rev-vdW-DF2 gives WO2F2 (#9) a cell volume (20 atoms) of 258.3 Å³ and a volume per atom of 12.91 Å³.
r²SCAN0 gives Cu2SrO2 (#141) a unit cell volume of 289.6 Å³ and a number of atoms in the cell of 20.
DFT (PBE) predicts that alpha-CaF2 has a unit cell volume (Z = 4) of 167.6 Å³.
RPBE predicts that Mg2C2O3Se3 (#5) has a unit cell volume (20 atoms) of 437.8 Å³.
HSE06 hybrid DFT gives Ti2CaS5 (#5) a unit cell volume of 1031 Å³ and a number of atoms in the cell of 48.
r²SCAN+rVV10 gives tetragonal SnZnNa2S4 a unit cell volume (Z = 2) of 382.4 Å³ and a volume per atom of 23.90 Å³.
PET-OMat-S (machine-learned potential) gives Al8NiCu3 (#221) a cell volume (12 atoms) of 190.2 Å³ and a volume per atom of 15.85 Å³.
PET-OMat-S (machine-learned potential) gives Ag2ScY (#225) a cell volume (16 atoms) of 356.6 Å³ and a volume per atom of 22.29 Å³.
DFT (PBEsol) predicts that CaBaSb (#129) has a cell volume V of 213.7 Å³, a number of atoms in the cell of 6 and a volume per atom of 35.61 Å³.
DFT-LDA predicts that AgAuNi2 (#225) has a unit cell volume (Z = 4) of 210.7 Å³.
DFT (PBEsol) gives rock-salt PbTe (Fm-3m) a cell volume of 267.1 Å³ and a number of formula units Z of 4.
r2SCAN meta-GGA gives Zn2Hg4Se3Te3 (#8) a volume of the unit cell of 723.7 Å³ and a number of formula units Z of 2.
DFT (PBEsol) predicts that Ga3P2Sb (#8) has a cell volume (24 atoms) of 545.0 Å³.
HSE06 hybrid DFT predicts that RuMoTi2N2 (#44) has a volume of the conventional unit cell (Z = 2) of 139.5 Å³.
AM05 gives LaCuSe2 (P63/mmc) a cell volume of 263.4 Å³ and a number of formula units Z of 2.
DFT (PBEsol) predicts that ordered Mg0.25Cd0.25Zn0.5O (#156) has a unit-cell volume of 102.7 Å³ and a number of atoms in the cell of 8.
r²SCAN+rVV10 gives NbScTe4 (#164) a unit cell volume (6 atoms) of 168.8 Å³.
DFT (PBE) gives ordered Mg0.4Zn0.6S0.8Se0.2 (#160) a unit cell volume (hexagonal axes) of 660.2 Å³ and a number of atoms in the cell of 30.
r2SCAN meta-GGA predicts that TiCs2Se3 (#63) has a volume of the unit cell of 849.1 Å³, a number of formula units Z of 4 and a volume per atom of 35.38 Å³.
MACE-MPA-0 (machine-learned potential) gives PbGe (#216) a unit cell volume (Z = 4) of 257.2 Å³.
r²SCAN+rVV10 predicts that SnTiTe (#129) has a cell volume of 133.1 Å³ and a number of atoms in the cell of 6.
r2SCAN meta-GGA gives NiLi6Si2 (#166) a unit cell volume (hexagonal axes) of 423.1 Å³ and a number of formula units Z of 3.
DFT (PBEsol) predicts that inverse spinel Fe2MgO4 (#74) has a volume of the conventional unit cell of 283.9 Å³, a number of formula units Z of 4 and a volume per atom of 10.14 Å³.
r²SCAN+U predicts that VAgF7 (#4) has a cell volume V (18 atoms) of 272.2 Å³ and a volume per atom of 15.12 Å³.
r2SCAN meta-GGA gives ZrIrSi (Pnma) a unit cell volume (Z = 4) of 192.4 Å³.
DFT (PBEsol) gives CsNa4CuO2Se (P4/mmm) a unit-cell volume of 207.9 Å³ and a number of formula units Z of 1.
DFT (PBEsol) gives AgLiS (#67) a unit-cell volume of 420.0 Å³, a number of atoms in the cell of 24 and a volume per atom of 17.50 Å³.
MACE-MPA-0+D3(BJ) (machine-learned potential) gives ordered CaOBr0.25Cl0.75 (#8) a unit-cell volume of 481.3 Å³, a number of atoms in the cell of 24 and a volume per atom of 20.05 Å³.
r²SCAN+rVV10 gives RuCd7Hg8Te8Se8 (#1) a volume of the unit cell (Z = 1) of 1000 Å³ and a volume per atom of 31.26 Å³.
CHGNet 0.3.0 (machine-learned potential) gives Zr3MnO (Pm-3m) a cell volume V (5 atoms) of 91.58 Å³ and a volume per atom of 18.32 Å³.
DFT (PBEsol) predicts that CuAuLu2 (#26) has a unit cell volume (Z = 2) of 165.3 Å³.
r²SCAN+D4 gives SmSI-type HfNCl a unit cell volume (hexagonal axes, 18 atoms) of 308.9 Å³.